Computed values

Formula & Functional & Remark & Result & experiment \\
\hline
hexagonal WSe$_{2}$(0001) covered by tetragonal BiOCl(001) & r²SCAN+rVV10 with HSE06 band edges & - & valence band offset ΔE$_{v}$ (positive if lower in WSe$_{2}$) -3.14 eV; conduction band offset ΔE$_{c}$ (positive if lower in WSe$_{2}$) -1.20 eV & - \\
cubic InSb(110) covered by rhombohedral Ba$_{3}$V$_{2}$O$_{8}$(01$\bar{1}$2) & r²SCAN+rVV10 with HSE06 band edges & - & valence band offset ΔE$_{v}$ (positive if lower in InSb) -3.44 eV; conduction band offset ΔE$_{c}$ (positive if lower in InSb) 1.81 eV & - \\
tetragonal InGaP$_{2}$(112) [zincblende (110)] covered by tetragonal AlInP$_{2}$(112) [zincblende (110)], coincidence cell 2 & hybrid DFT (HSE06) & not checked against measurements & valence band offset ΔE$_{v}$ (positive if lower in InGaP$_{2}$) -0.24 eV; conduction band offset ΔE$_{c}$ (positive if lower in InGaP$_{2}$) 0.15 eV & - \\
tetragonal Sr$_{3}$Ti$_{2}$O$_{7}$(001) covered by TiO$_{2}$(112) [I4$_{1}$/amd] & r²SCAN+rVV10 with HSE06 band edges & - & valence band offset ΔE$_{v}$ (positive if lower in Sr$_{3}$Ti$_{2}$O$_{7}$) -2.16 eV; conduction band offset ΔE$_{c}$ (positive if lower in Sr$_{3}$Ti$_{2}$O$_{7}$) -2.02 eV & - \\
cubic K$_{2}$SiF$_{6}$(110) covered by cubic Pr$_{2}$O$_{3}$(110) & r²SCAN+rVV10 with HSE06 band edges & 4f levels left out & valence band offset ΔE$_{v}$ (positive if lower in K$_{2}$SiF$_{6}$) 4.22 eV; conduction band offset ΔE$_{c}$ (positive if lower in K$_{2}$SiF$_{6}$) -0.94 eV & - \\
tetragonal ZrO$_{2}$(001) covered by cubic CaSe(100) & r²SCAN+rVV10 with HSE06 band edges & - & valence band offset ΔE$_{v}$ (positive if lower in ZrO$_{2}$) 3.62 eV; conduction band offset ΔE$_{c}$ (positive if lower in ZrO$_{2}$) 0.77 eV & - \\
cubic ZnSe$_{2}$(110) covered by tetragonal MgH$_{2}$(110), coincidence cell 2 & r²SCAN+rVV10 with HSE06 band edges & - & valence band offset ΔE$_{v}$ (positive if lower in ZnSe$_{2}$) -2.60 eV; conduction band offset ΔE$_{c}$ (positive if lower in ZnSe$_{2}$) 0.630 eV & - \\
cubic ZnSe(110) covered by cubic SrTiO$_{3}$(110) & r²SCAN+rVV10 with HSE06 band edges & - & valence band offset ΔE$_{v}$ (positive if lower in ZnSe) -2.52 eV; conduction band offset ΔE$_{c}$ (positive if lower in ZnSe) -1.53 eV & - \\
monoclinic InTaO$_{4}$(010) covered by monoclinic TiS$_{3}$(001) & r²SCAN+rVV10 with HSE06 band edges & - & valence band offset ΔE$_{v}$ (positive if lower in InTaO$_{4}$) 1.64 eV; conduction band offset ΔE$_{c}$ (positive if lower in InTaO$_{4}$) -2.64 eV & - \\
cubic Gd$_{2}$O$_{3}$(110) covered by monoclinic InNbO$_{4}$(110) & r²SCAN+rVV10 with HSE06 band edges & 4f levels left out & valence band offset ΔE$_{v}$ (positive if lower in Gd$_{2}$O$_{3}$) -0.45 eV; conduction band offset ΔE$_{c}$ (positive if lower in Gd$_{2}$O$_{3}$) -0.98 eV & - \\
6H SiC(0001)A covered by hexagonal AlN(0001)B, coincidence cell 3 & hybrid DFT (HSE06) & this method missed its lab check & valence band offset ΔE$_{v}$ (positive if lower in SiC) -2.31 eV; conduction band offset ΔE$_{c}$ (positive if lower in SiC) 0.42 eV & - \\
hexagonal K$_{3}$P(10$\bar{1}$0) covered by trigonal MgI$_{2}$(0001), coincidence cell 2 & r²SCAN+rVV10 with HSE06 band edges & - & valence band offset ΔE$_{v}$ (positive if lower in K$_{3}$P) -3.59 eV; conduction band offset ΔE$_{c}$ (positive if lower in K$_{3}$P) -0.324 eV & - \\
tetragonal Ba$_{2}$OTe(001) covered by cubic SrF$_{2}$(111) & r²SCAN+rVV10 with HSE06 band edges & - & valence band offset ΔE$_{v}$ (positive if lower in Ba$_{2}$OTe) -4.84 eV; conduction band offset ΔE$_{c}$ (positive if lower in Ba$_{2}$OTe) 1.81 eV & - \\
R-3c Ba3W2O9(01-12) on P-3m1 Mg3Nb6O11(11-20) & r²SCAN+rVV10 with HSE06 band edges & - & valence band offset ΔE$_{v}$ (positive if lower in Mg$_{3}$Nb$_{6}$O$_{11}$) -3.61 eV; conduction band offset ΔE$_{c}$ (positive if lower in Mg$_{3}$Nb$_{6}$O$_{11}$) 0.131 eV & - \\
Cmc21 Si2N2O(110) on Cmc21 Y3GaO6(110) & r²SCAN+rVV10 with HSE06 band edges & - & valence band offset ΔE$_{v}$ (positive if lower in Y$_{3}$GaO$_{6}$) 1.47 eV; conduction band offset ΔE$_{c}$ (positive if lower in Y$_{3}$GaO$_{6}$) 2.69 eV & - \\
P21/c La2SiO5(010) on R-3m AgScO2(01-12) & r²SCAN+rVV10 with HSE06 band edges & - & valence band offset ΔE$_{v}$ (positive if lower in AgScO$_{2}$) -1.39 eV; conduction band offset ΔE$_{c}$ (positive if lower in AgScO$_{2}$) 1.33 eV & - \\
orthorhombic CaB$_{2}$O$_{4}$(001) covered by cubic CdSe(110) & r²SCAN+rVV10 with HSE06 band edges & - & valence band offset ΔE$_{v}$ (positive if lower in CaB$_{2}$O$_{4}$) 1.86 eV; conduction band offset ΔE$_{c}$ (positive if lower in CaB$_{2}$O$_{4}$) -3.97 eV & - \\
orthorhombic MgB$_{7}$(011) covered by tetragonal ScVO$_{4}$(100) & r²SCAN+rVV10 with HSE06 band edges & - & valence band offset ΔE$_{v}$ (positive if lower in MgB$_{7}$) -3.00 eV; conduction band offset ΔE$_{c}$ (positive if lower in MgB$_{7}$) -1.02 eV & - \\
P-3m1 CaMg2N2(10-11) on P42/mnm GeO2(100) & r²SCAN+rVV10 with HSE06 band edges & - & valence band offset ΔE$_{v}$ (positive if lower in GeO$_{2}$) 3.49 eV; conduction band offset ΔE$_{c}$ (positive if lower in GeO$_{2}$) 3.04 eV & - \\
cubic Si(110) covered by cubic AlP(110) & r²SCAN+rVV10 with HSE06 band edges & - & valence band offset ΔE$_{v}$ (positive if lower in Si) -1.14 eV & the interface of AlP with Si: valence band offset = 1.35 eV (Si's edge is the higher) \\
Fm-3m CaF2(110) on P-4m2 Ga2AsP(100) [zincblende (110)] & r²SCAN+rVV10 with HSE06 band edges & - & valence band offset ΔE$_{v}$ (positive if lower in Ga$_{2}$AsP) -5.49 eV; conduction band offset ΔE$_{c}$ (positive if lower in Ga$_{2}$AsP) 2.24 eV & - \\
tetragonal MnF$_{2}$(100) covered by tetragonal BaHCl(001) & r²SCAN+rVV10 with HSE06 band edges & - & valence band offset ΔE$_{v}$ (positive if lower in MnF$_{2}$) 0.28 eV; conduction band offset ΔE$_{c}$ (positive if lower in MnF$_{2}$) -0.11 eV & - \\
tetragonal AgLaOS(001) covered by tetragonal AlGaAs$_{2}$(001) [zincblende (100)] & r²SCAN+rVV10 with HSE06 band edges & - & valence band offset ΔE$_{v}$ (positive if lower in AgLaOS) 0.64 eV; conduction band offset ΔE$_{c}$ (positive if lower in AgLaOS) -0.01 eV & - \\
cubic Mg$_{2}$Si(111) covered by rhombohedral NaHoS$_{2}$(0001) & r²SCAN+rVV10 with HSE06 band edges & 4f levels left out & valence band offset ΔE$_{v}$ (positive if lower in Mg$_{2}$Si) -2.20 eV; conduction band offset ΔE$_{c}$ (positive if lower in Mg$_{2}$Si) 0.37 eV & - \\